Simulation summary

Crystal  Space group  Functional  Elastic constant (C11) [GPa]  Elastic constant (C12) [GPa]  Elastic constant (C13) [GPa]  Elastic constant (C33) [GPa]  Elastic constant (C44) [GPa]
TiVCP  No. 187  r2SCAN meta-GGA  367  119  142  423  208